DFT-r2SCAN run on BaYCuS3 (space group Cmcm) finished: αe = 1.62, conduction-band polaron binding energy = 52 meV, electron-polaron mass m_pol = 0.83 m0, Fröhlich electron-phonon coupling parameter for holes = 1.97, binding energy of the hole polaron = 62 meV, polaron effective mass mp* (holes) = 1.3 m0
DFT-r2SCAN run on ZnGaON (space group Pmc2_1) finished: αe = 0.618, conduction-band polaron binding energy = 46 meV, electron-polaron mass m_pol = 0.21 m0, Fröhlich electron-phonon coupling parameter for holes = 1.81, binding energy of the hole polaron = 136 meV, mean LO phonon frequency ωLO = 73 meV
r²SCAN+rVV10 and r²SCAN run on InSiSe3 (space group P-31m) finished: αe = 0.488, conduction-band polaron binding energy = 11 meV, electron-polaron mass m_pol = 0.16 m0, Fröhlich electron-phonon coupling parameter for holes = 1.47, binding energy of the hole polaron = 34 meV, polaron effective mass mp* (holes) = 1.4 m0
DFT-r2SCAN run on YF3 (space group Pm-3m) finished: αe = 5.07, conduction-band polaron binding energy = 270 meV, electron-polaron mass m_pol = 2.7 m0, Fröhlich electron-phonon coupling parameter for holes = 15.5, mean LO phonon frequency ωLO = 49 meV
DFT-r2SCAN run on Sr4PdTi3O12 (space group P-1) finished: αe = 1.46, conduction-band polaron binding energy = 110 meV, electron-polaron mass m_pol = 0.54 m0, mean LO phonon frequency ωLO = 74 meV
DFT-r2SCAN run on Y3NbO7 (space group C2221) finished: αe = 3.29, conduction-band polaron binding energy = 252 meV, Fröhlich electron-phonon coupling parameter for holes = 3.86, binding energy of the hole polaron = 297 meV, polaron effective mass mp* (holes) = 5.3 m0
DFT-r2SCAN run on rhombohedral NdAlO3 finished: αe = 2.59, conduction-band polaron binding energy = 189 meV, electron-polaron mass m_pol = 1.6 m0, mean LO phonon frequency ωLO = 70 meV
DFT-r2SCAN run on SrHgO2 (space group R-3m) finished: αe = 2.03, conduction-band polaron binding energy = 91 meV, electron-polaron mass m_pol = 0.90 m0, Fröhlich electron-phonon coupling parameter for holes = 3.28, binding energy of the hole polaron = 149 meV, polaron effective mass mp* (holes) = 3.8 m0
DFT-r2SCAN run on AgIn2F7 (space group R-3m) finished: αe = 3.07, conduction-band polaron binding energy = 142 meV, electron-polaron mass m_pol = 0.81 m0, mean LO phonon frequency ωLO = 44 meV
DFT-r2SCAN run on HfSnSi2O7 (space group C2) finished: αe = 4.53, conduction-band polaron binding energy = 242 meV, Fröhlich electron-phonon coupling parameter for holes = 6.72, mean LO phonon frequency ωLO = 50 meV
r²SCAN+rVV10 and r²SCAN run on K3BiS3 (space group P2_13) finished: αe = 4.46, conduction-band polaron binding energy = 133 meV, mean LO phonon frequency ωLO = 28 meV
DFT-r2SCAN run on LaAg5F8 (space group I-4m2) finished: αe = 3.25, conduction-band polaron binding energy = 116 meV, electron-polaron mass m_pol = 1.1 m0, Fröhlich electron-phonon coupling parameter for holes = 12.0, mean LO phonon frequency ωLO = 34 meV
DFT-r2SCAN run on CaLu2S4 (space group Pnma) finished: αe = 1.43, conduction-band polaron binding energy = 56 meV, electron-polaron mass m_pol = 0.60 m0, Fröhlich electron-phonon coupling parameter for holes = 1.93, binding energy of the hole polaron = 78 meV, polaron effective mass mp* (holes) = 1.3 m0
r²SCAN+rVV10 and r²SCAN run on AgPb4O4Cl (space group P4/n) finished: αe = 1.59, conduction-band polaron binding energy = 67 meV, electron-polaron mass m_pol = 0.83 m0, Fröhlich electron-phonon coupling parameter for holes = 2.09, binding energy of the hole polaron = 88 meV, polaron effective mass mp* (holes) = 1.4 m0
DFT-r2SCAN run on CuZn2AlS4 (space group I-42m) finished: αe = 0.455, conduction-band polaron binding energy = 20 meV, electron-polaron mass m_pol = 0.24 m0, Fröhlich electron-phonon coupling parameter for holes = 1.04, binding energy of the hole polaron = 46 meV, mean LO phonon frequency ωLO = 44 meV
DFT-r2SCAN run on rhombohedral KNbO3 (space group R3m) finished: αe = 2.28, conduction-band polaron binding energy = 208 meV, Fröhlich electron-phonon coupling parameter for holes = 3.48, binding energy of the hole polaron = 323 meV
r²SCAN+rVV10 and r²SCAN run on Sr3SiO (space group Imma) finished: αe = 0.398, conduction-band polaron binding energy = 13 meV, electron-polaron mass m_pol = 0.15 m0, Fröhlich electron-phonon coupling parameter for holes = 0.398, binding energy of the hole polaron = 13 meV, polaron effective mass mp* (holes) = 0.15 m0
DFT-r2SCAN run on NaSmS2 (space group R-3m) finished: αe = 1.92, conduction-band polaron binding energy = 73 meV, electron-polaron mass m_pol = 0.81 m0, mean LO phonon frequency ωLO = 37 meV
DFT-r2SCAN run on Mg4ZnO5 (space group C2/m) finished: αe = 1.70, conduction-band polaron binding energy = 142 meV, electron-polaron mass m_pol = 0.49 m0, Fröhlich electron-phonon coupling parameter for holes = 3.90, binding energy of the hole polaron = 338 meV, mean LO phonon frequency ωLO = 82 meV
DFT-r2SCAN run on Ca3MoO6 (space group R-3) finished: αe = 3.78, conduction-band polaron binding energy = 309 meV, electron-polaron mass m_pol = 5.6 m0, mean LO phonon frequency ωLO = 77 meV
r²SCAN+rVV10 and r²SCAN run on BaLa2Ge2S8 (space group Cc) finished: αe = 2.69, conduction-band polaron binding energy = 76 meV, electron-polaron mass m_pol = 2.1 m0, mean LO phonon frequency ωLO = 27 meV
DFT-r2SCAN run on La2SeSF2 (space group P4mm) finished: αe = 1.73, conduction-band polaron binding energy = 67 meV, electron-polaron mass m_pol = 0.67 m0, Fröhlich electron-phonon coupling parameter for holes = 3.41, binding energy of the hole polaron = 134 meV, mean LO phonon frequency ωLO = 38 meV
DFT-r2SCAN run on Sr2BN2Br (space group R-3m) finished: αe = 2.09, conduction-band polaron binding energy = 76 meV, electron-polaron mass m_pol = 0.59 m0, Fröhlich electron-phonon coupling parameter for holes = 7.95, mean LO phonon frequency ωLO = 35 meV
DFT-r2SCAN run on orthorhombic Sr2Si (space group Pnma) finished: αe = 0.516, conduction-band polaron binding energy = 13 meV, electron-polaron mass m_pol = 0.28 m0, Fröhlich electron-phonon coupling parameter for holes = 0.688, binding energy of the hole polaron = 18 meV, polaron effective mass mp* (holes) = 0.44 m0
r²SCAN+rVV10 and r²SCAN run on defect chalcopyrite CdIn2Te4 (space group I-4) finished: αe = 0.304, conduction-band polaron binding energy = 5.8 meV, electron-polaron mass m_pol = 0.14 m0, Fröhlich electron-phonon coupling parameter for holes = 0.560, binding energy of the hole polaron = 11 meV, polaron effective mass mp* (holes) = 0.46 m0
DFT-r2SCAN run on Bi2MgO4 (space group P4_2/mbc) finished: αe = 3.49, conduction-band polaron binding energy = 158 meV, Fröhlich electron-phonon coupling parameter for holes = 4.22, binding energy of the hole polaron = 189 meV, polaron effective mass mp* (holes) = 7.4 m0, mean LO phonon frequency ωLO = 42 meV
r²SCAN+rVV10 and r²SCAN run on Ca4Bi2Te (space group I-42d) finished: αe = 1.22, conduction-band polaron binding energy = 27 meV, electron-polaron mass m_pol = 1.2 m0, Fröhlich electron-phonon coupling parameter for holes = 0.690, binding energy of the hole polaron = 15 meV, polaron effective mass mp* (holes) = 0.40 m0
r²SCAN+rVV10 and r²SCAN run on SrB2Se6 (space group Cmc2_1) finished: αe = 1.85, conduction-band polaron binding energy = 32 meV, electron-polaron mass m_pol = 1.3 m0, mean LO phonon frequency ωLO = 16 meV
DFT-r2SCAN run on Sc2(SO3)3 (space group P6_3/m) finished: αe = 4.02, conduction-band polaron binding energy = 332 meV, mean LO phonon frequency ωLO = 78 meV
DFT-r2SCAN run on YAgSnS4 (space group Imma) finished: αe = 0.541, conduction-band polaron binding energy = 18 meV, electron-polaron mass m_pol = 0.21 m0, Fröhlich electron-phonon coupling parameter for holes = 1.20, binding energy of the hole polaron = 40 meV
r²SCAN+rVV10 and r²SCAN run on Cs3Mg2Cl7 (space group I4/mmm) finished: αe = 3.09, conduction-band polaron binding energy = 95 meV, electron-polaron mass m_pol = 0.85 m0, mean LO phonon frequency ωLO = 29 meV
r²SCAN+rVV10 and r²SCAN run on Mg3CdTe4 (space group P-4m2) finished: αe = 0.523, conduction-band polaron binding energy = 15 meV, electron-polaron mass m_pol = 0.20 m0, Fröhlich electron-phonon coupling parameter for holes = 1.10, binding energy of the hole polaron = 33 meV